Calculations on La2 O5 Te2 Zr2 (I4/mmm) with r2SCAN+rVV10 yield a cell volume V of 451.7 Å³, a number of formula units Z of 2 and a volume per atom of 20.53 Å³.

Calculations on Ba1 Bi1 O3 (P2₁/c) with r²SCAN yield a cell volume of 698.0 Å³ and a number of formula units Z of 8.

Calculations on Au2InGa (P21/m) with r²SCAN yield a unit cell volume (8 atoms) of 157.0 Å³.

Calculations on Ni8Cd (I4/mmm) with HSE06 yield a unit-cell volume (18 atoms) of 219.4 Å³ and a volume per atom of 12.19 Å³.